Calculated properties

r²SCAN predicts that orthorhombic CuMgY (space group #62) has a density of states at the Fermi level of 0.64 per eV per atom.

r²SCAN predicts that La6MnGe2S14 (space group P3) has a manganese electric field gradient (Vzz) of 0.046 ×10²¹ V/m², a ηQ(Mn) of 0.01, an abs(CQ) for Mn of 0.364 MHz and a highest-frequency Mn NQR line of 0.109 MHz.

r2SCAN with HSE06 band edges predicts that sodium-site magnesium in rhombohedral U₃CdNa₄N₈ (space group #166) (on the 3a site, fractional coordinates 0, 0, 0) (remark: further charges may be stable) has a (+1/0) CTL above the VBM of 1.92 eV and a (+1/0) CTL below the CBM of 0.35 eV.

r2SCAN+rVV10 gives monoclinic Zr₂MgRb₂Te₆ (space group #12) a rubidium electric field gradient (Vzz) of -3.90 ×10²¹ V/m², a ηQ(Rb) of 0.03, an abs(CQ) for Rb of 12.6 MHz, a highest-frequency Rb NQR line of 6.30 MHz, a magnesium electric field gradient (Vzz) of -0.33 ×10²¹ V/m² and a ηQ(Mg) of 0.26.

r2SCAN+rVV10 predicts that monoclinic W₂Te₃Se (space group #6) (temp. 300 K) has a median group velocity vg of the heat carriers in the direction of maximum thermal conductivity of 2.1 km/s and a median phonon lifetime (heat-carrying modes, κ_max direction) of 22 ps.

HSE06 + SOC predicts that electrons as charge carriers in orthorhombic BeSiAsP (space group #24) has a S at carrier concentration 1e+18 cm⁻³ and T = 600 K of -478 μV K⁻¹, a S at carrier concentration 1e+19 cm⁻³ and T = 600 K of -286 μV K⁻¹, a S at carrier concentration 1e+20 cm⁻³ and T = 600 K of -138 μV K⁻¹ and a S at carrier concentration 1e+21 cm⁻³ and T = 600 K of -66 μV K⁻¹.

r2SCAN+rVV10 with HSE06 band edges gives tellurium-site selenium in monoclinic TiGeTe₆ (space group #12) (most favourable growth environment for this defect, position 4i, (x, y, z) = (0.37, 0, 0.54)) a ΔEf(q = 0) with the Fermi energy at the VBM of 0.29 eV and a ΔEf(q = -2) with the Fermi energy at the VBM of 1.79 eV.

r²SCAN gives a neutral O vacancy in SrNb4O6 (space group P4/mmm) a net magnetic moment of the vacancy supercell relative to the pristine supercell of 0.00 μB.